DFT results

crystal, symmetry, method, remark, result
PdPt14Sb, Cmmm, DFT (r2SCAN), -, unit-cell volume 504.0 Å³; number of formula units Z 2
Ta2PdTe5, Cmcm, r2SCAN+rVV10, -, unit-cell volume 884.5 Å³; number of formula units Z 4
β-cristobalite SiO2, I-42d, PET-OMat-S (machine-learned potential), -, conventional cell volume (Z = 4) 186.9 Å³
Pt10CuAg, Cm, PET-MAD-S 1.6 (machine-learned potential), doubtful, cell volume (24 atoms) 370.7 Å³; volume per atom 15.44 Å³
antiferrodistortive strontium titanate, -, PET-OMAD-S (machine-learned potential), -, volume of the unit cell (Z = 4) 235.0 Å³
MgRh2Ga2, P4/mbm, DFT (r2SCAN), -, unit cell volume (10 atoms) 148.4 Å³
Pb2CeMnO6, C2/m, r2SCAN+U, -, unit cell volume (Z = 2) 274.4 Å³
TiSe (titanium monoselenide), P-6m2, TM, -, volume of the unit cell 33.50 Å³; number of formula units Z 1
Ge (germanium), R-3m, hybrid DFT (HSE06), doubtful, "conventional cell volume (hexagonal axes, 3 atoms) 57.16 Å³"
Ga4Te2SeS, P3m1, PBE+D3(BJ), -, cell volume 210.9 Å³; number of formula units Z 1
NiNb8PTe8, P422, r2SCAN+rVV10, -, conventional cell volume (Z = 1) 526.9 Å³
KNaTaNbO6, Pmmm, MACE-MPA-0 (machine-learned potential), -, volume of the unit cell 129.8 Å³; number of formula units Z 1; volume per atom 12.98 Å³
Ti7Fe6, R-3m, SevenNet-0 (machine-learned potential), -, cell volume V (hexagonal axes) 522.6 Å³; number of formula units Z 3
Ti3NbIn2C2, P3m1, DFT (r2SCAN), -, conventional cell volume 121.3 Å³; number of formula units Z 1; volume per atom 15.16 Å³
Al3NP2, P3m1, rSCAN, -, conventional cell volume (6 atoms) 101.1 Å³; volume per atom 16.86 Å³
VRuAs, F-43m, DFT-PBEsol, -, volume of the unit cell 187.1 Å³; number of atoms in the cell 12